First-principles data

Q: What does DFT (r2SCAN) give for Mo3Ta2Mg2Si2N10 (P3m1, No. 156)?
A: The net magnetic moment is 0.00 μB/formula unit.

Q: What does DFT-PBEsol give for NaTeF5 (Cm, No. 8)?
A: The net magnetic moment is 0.00 μB/formula unit.

Q: What does r²SCANh give for SbAsSe3 (Pnma, No. 62)?
A: The net magnetic moment is 0.00 μB/formula unit.

Q: What does r²SCAN+rVV10 give for Cd5Te4S (Imm2, No. 44)?
A: The net magnetic moment is 0.00 μB/formula unit.

Task: estimate the WC result for wolframite-type WNiO4 (remark: other calculations of this phase find no net moment).
Answer: net magnetic moment 2.00 μB/formula unit

Q: What does DFT-PBEsol give for the rubidium thallium tin fluoride Rb2TlSn3F9 (P31m, No. 157)?
A: The net magnetic moment is 0.00 μB/formula unit.

Task: estimate the DFT (r2SCAN) result for the gadolinium indium oxide Gd3In5O12 (R-3, No. 148) (remark: the magnetic order is undecided).
Answer: net magnetic moment 0.00 μB/formula unit

Task: estimate the RPBE result for C15 Pt2Ce.
Answer: net magnetic moment 0.86 μB/formula unit

Q: What does DFT-PBEsol give for inverse spinel TiMg2O4 (Imma, No. 74)?
A: The net magnetic moment is 0.00 μB/formula unit.

Task: estimate the DFT-PBE result for FeRbSi2O6 (Fdd2, No. 43).
Answer: net magnetic moment 0.00 μB/formula unit

Q: What does DFT (r2SCAN) give for intermetallic Mn6CoIr (Amm2, No. 38)?
A: The net magnetic moment is 8.6 μB/formula unit.

Q: What does hybrid DFT (HSE06) give for Ba3Sn2Te6 (R-3c)?
A: The net magnetic moment is 0.00 μB/formula unit.

Task: estimate the DFT-PBE result for the chromium cobalt boride Cr2CoB (I-4, No. 82).
Answer: net magnetic moment 0.00 μB/formula unit

Task: estimate the hybrid DFT (HSE06) result for BaWN3 (P21/c).
Answer: net magnetic moment 0.00 μB/formula unit

Q: What does DFT (r2SCAN) give for GeSe3S (Ama2)?
A: The net magnetic moment is 0.00 μB/formula unit.

Q: What does r²SCAN+rVV10 give for the calcium mercury nitride Ca2Hg2N (R-3m, No. 166)?
A: The net magnetic moment is 0.00 μB/formula unit.

Q: What does r²SCAN+rVV10 give for Dy3HgC (Pm-3m) (remark: 4f moments left out)?
A: The net magnetic moment is 0.88 μB/formula unit.

Task: estimate the DFT (r2SCAN) result for Hf2N2S (P63/mmc).
Answer: net magnetic moment 0.00 μB/formula unit

Q: What does r²SCAN+rVV10 give for the barium cadmium sulfide BaCdS2 (Pnma, No. 62)?
A: The net magnetic moment is 0.00 μB/formula unit.

Q: What does r²SCAN+rVV10 give for SF7B (I222, No. 23)?
A: The net magnetic moment is 0.00 μB/formula unit.

Q: What does r²SCAN+rVV10 give for the calcium telluride CaTe (F-43m, No. 216)?
A: The net magnetic moment is 0.00 μB/formula unit.

Task: estimate the DFT-PBE result for VSi4C5 (R3m, No. 160) (remark: another spin order may be lower).
Answer: net magnetic moment 0.59 μB/formula unit

Q: What does DFT (LDA) give for intermetallic Zn2SmNd (Fm-3m, No. 225) (remark: another spin order may be lower)?
A: The net magnetic moment is 10.20 μB/formula unit.

Task: estimate the DFT (LDA) result for the titanium iridium oxide TiIrO3 (R3c, No. 161).
Answer: net magnetic moment 0.00 μB/formula unit

Task: estimate the r²SCAN+rVV10 result for RbCaI3 (Pnma).
Answer: net magnetic moment 0.00 μB/formula unit

Task: estimate the PW91 result for CaCl2-type VO2 (remark: another spin order may be lower).
Answer: net magnetic moment 0.99 μB/formula unit

Task: estimate the DFT (r2SCAN) result for HfSiS (Pnma, No. 62).
Answer: net magnetic moment 0.00 μB/formula unit

Q: What does r²SCAN+rVV10 give for intermetallic BaCa2Bi2 (P-3m1, No. 164)?
A: The net magnetic moment is 0.00 μB/formula unit.

Q: What does r²SCAN+rVV10 give for RbBaBiBr2 (P4/nmm)?
A: The net magnetic moment is 0.00 μB/formula unit.

Task: estimate the DFT (r2SCAN) result for the lanthanum niobium nitride LaNb2N4 (Cmcm, No. 63).
Answer: net magnetic moment 0.00 μB/formula unit

Q: What does r²SCAN+rVV10 give for Ba2AuP7 (P21/m)?
A: The net magnetic moment is 0.00 μB/formula unit.

Q: What does r²SCAN+rVV10 give for the magnesium hydride MgH2 (P-3m1, No. 164)?
A: The net magnetic moment is 0.00 μB/formula unit.